{"compound": "ScGeS3", "space_group": "R-3, #148", "method": "r2SCAN+rVV10", "unit cell volume (hexagonal axes) [Å³]": 651.3, "number of formula units Z": 6}